Calculated properties

Within r²SCAN, rhombohedral Hf2Ta3Rh (R-3m, rhombohedral) is found to have a unit-cell volume (hexagonal axes) of 341.1 Å³ and a number of atoms in the cell of 18.

monoclinic Pd5Au4 (C2/m, monoclinic) was studied in EAM (force field), where its unit-cell volume (18 atoms) equals 282.8 Å³.

trigonal ordered Na0.5Li0.5S (P3m1, trigonal) was studied in GGA-PBEsol, where its cell volume (8 atoms) equals 151.9 Å³ and its volume per atom equals 18.99 Å³.

Within r²SCAN, cubic Cs2PoI6 (Fm-3m, cubic) is found to have a volume of the conventional unit cell of 1728 Å³, a number of atoms in the cell of 36 and a volume per atom of 48.01 Å³.

hexagonal Mg2NiTe3 (P6_322, hexagonal) was studied in r²SCAN (remark: not the ground state; doubtful), where its volume of the conventional unit cell equals 285.8 Å³, its number of atoms in the cell equals 12 and its volume per atom equals 23.81 Å³.

trigonal KInBiH (P3m1, trigonal) was studied in r2SCAN+D3(BJ), where its volume of the conventional unit cell (Z = 1) equals 113.0 Å³.

ZrCu2Ga (Fm-3m) was studied in r²SCAN, where its unit-cell volume (Z = 4) equals 236.0 Å³.

triclinic C12H10Cl2NNaO5 (P-1, triclinic) was studied in r2SCAN+rVV10, where its volume of the unit cell equals 643.6 Å³ and its number of formula units Z equals 2.

Within BLYP, cubic IrSn2 (Fm-3m, cubic) is found to have a conventional cell volume (12 atoms) of 285.3 Å³.

orthorhombic BaAl2S2Se2 (Cccm, orthorhombic) was studied in GGA-PBEsol, where its volume of the unit cell equals 741.7 Å³ and its number of atoms in the cell equals 28.

Within r²SCAN, orthorhombic PtPdCo2Ni2 (Imm2, orthorhombic) is found to have a unit-cell volume (Z = 2) of 147.4 Å³.

LaScCu2O2Te2 (P4mm) was studied in HSE, where its volume of the unit cell (Z = 1) equals 150.2 Å³.

Within PET-MAD-S 1.6 (machine-learned potential), trigonal ZrNiAuAl (P-3m1, trigonal) is found to have a conventional cell volume of 131.9 Å³, a number of formula units Z of 2 and a volume per atom of 16.49 Å³.

Within GGA-PBEsol, hexagonal SrPd5 (P6/mmm, hexagonal) is found to have a unit-cell volume (Z = 1) of 108.4 Å³.

Within PET-OMat-S (machine-learned potential), tetragonal Cu4NiAl5 (P4/mmm, tetragonal) is found to have a unit-cell volume of 129.5 Å³ and a number of atoms in the cell of 10.

Within r²SCAN, trigonal TiMoTaC3 (P3m1, trigonal) is found to have a volume of the conventional unit cell of 63.40 Å³ and a number of atoms in the cell of 6.

tetragonal ordered Cd0.5Zn0.5Se0.25Te0.75 (P-4m2, tetragonal) was studied in HSE, where its unit cell volume (8 atoms) equals 243.1 Å³.

ScAu2AgGa2 (P-3m1) was studied in r²SCAN, where its volume of the unit cell equals 106.0 Å³, its number of formula units Z equals 1 and its volume per atom equals 17.67 Å³.

Within GGA-PBEsol, orthorhombic BaSnO3 (Cmcm, orthorhombic) is found to have a unit cell volume (20 atoms) of 288.2 Å³.

trigonal ordered MgS0.5Se0.5 (P3m1, trigonal) was studied in PET-MAD-S 1.6 (machine-learned potential), where its volume of the conventional unit cell equals 293.8 Å³ and its number of atoms in the cell equals 12.

Sr2LaTaO6 (R-3) was studied in MS1, where its unit cell volume (hexagonal axes, 30 atoms) equals 461.2 Å³.

Within r²SCAN, tetragonal Ge2SiO6 (P-42_1m, tetragonal) is found to have a volume of the unit cell (18 atoms) of 158.2 Å³.

Within PET-MAD-S 1.6 (machine-learned potential), cubic Fr2NiF6 (Fm-3m, cubic) is found to have a conventional cell volume (36 atoms) of 719.9 Å³.

monoclinic C12H9NOS2 (P2_1/c, monoclinic) was studied in rVV10 (remark: doubtful: the cell isn't fully relaxed), where its unit cell volume (Z = 4) equals 1070 Å³.